| formula | symmetry | functional | result |
|---|---|---|---|
| tetragonal MgLaGe$_2$ | P4/mmm | hybrid DFT (HSE06) | volume of the unit cell 91.17 Å³; number of atoms in the cell 4 |
| orthorhombic RhCu$_5$Al$_6$ | Cmmm | DFT (r2SCAN) | unit-cell volume (24 atoms) 310.8 Å³ |
| hexagonal NaCaP | P$\bar{6}$2m | r2SCAN+rVV10 | cell volume (9 atoms) 218.1 Å³; volume per atom 24.23 Å³ |
| rhombohedral Th$_2$C | R$\bar{3}$m | vdW-DF3-opt2 | conventional cell volume (hexagonal axes) 216.1 Å³; number of atoms in the cell 9 |
| CaCd2C3N6 | C2/m | CHGNet 0.3.0 (machine-learned potential) | cell volume 338.8 Å³; number of formula units Z 2 |
| tetragonal WGe$_2$ (tungsten digermanide) | I4/mmm | CHGNet 0.3.0 (machine-learned potential) | cell volume 92.93 Å³; number of formula units Z 2 |
| orthorhombic CaMgO$_2$ (calcium magnesium oxide) | Pmmn | MS-PBEl | volume of the unit cell 96.03 Å³; number of atoms in the cell 8 |
| cubic NaBaHgAs | F$\bar{4}$3m | PET-OMAD-S (machine-learned potential) | cell volume V 449.8 Å³; number of atoms in the cell 16 |
| orthorhombic ScVFe$_4$Si$_4$ | Pmc2$_1$ | DFT (r2SCAN) | cell volume V (20 atoms) 251.8 Å³; volume per atom 12.59 Å³ |
| orthorhombic Y$_2$CoNiSi$_4$ | Amm2 | DFT (r2SCAN) | cell volume V 257.9 Å³; number of formula units Z 2 |
| trigonal AlBN$_2$ | P3m1 | AM05 | conventional cell volume (Z = 1) 32.81 Å³ |
| triclinic In$_4$Ga$_2$AsP$_3$Sb$_2$ | P1 | hybrid DFT (HSE06) | cell volume (Z = 1) 324.0 Å³ |
| rhombohedral Ga$_2$S$_3$ (gallium sesquisulfide) | R$\bar{3}$m | rev-vdW-DF2 | conventional cell volume (hexagonal axes, Z = 3) 285.8 Å³ |
| cubic WRu$_2$Zn | Fm$\bar{3}$m | DFT (LDA) | conventional cell volume (Z = 4) 217.3 Å³ |
| Nowotny–Juza lithium zinc arsenide | - | DFT-PBEsol | cell volume (12 atoms) 204.4 Å³; volume per atom 17.03 Å³ |
| orthorhombic Nb$_3$Rh$_7$ | Cmmm | DFT (r2SCAN) | unit-cell volume 294.8 Å³; number of formula units Z 2 |
| damiaoite (PtIn$_2$) | - | MS-B86bl | volume of the conventional unit cell 262.0 Å³; number of atoms in the cell 12; volume per atom 21.83 Å³ |
| cubic TiFeCoSi | F$\bar{4}$3m | MS-B86bl | conventional cell volume (Z = 4) 184.5 Å³ |
| SrCaZrPbO₆ | R3, no. 146 | MACE-MPA-0 (machine-learned potential) | unit cell volume (hexagonal axes, 30 atoms) 438.5 Å³ |
| rhombohedral YCuO$_3$ | R$\bar{3}$c | r2SCAN+U | cell volume (hexagonal axes, Z = 6) 320.1 Å³ |
| tetragonal Hf$_2$MoCu | P4/mmm | r2SCAN+SOC | cell volume V (4 atoms) 70.03 Å³ |
| Ga5SbN4As2 | P3m1 | DFT (r2SCAN) | unit cell volume (12 atoms) 184.8 Å³; volume per atom 15.40 Å³ |
| monoclinic Ag$_2$B$_2$TeS$_3$ | C2 | DFT (r2SCAN) | unit cell volume 284.2 Å³; number of formula units Z 2 |
| D03 Mg$_3$La | - | DFT-PBEsol | volume of the conventional unit cell 409.4 Å³; number of formula units Z 4 |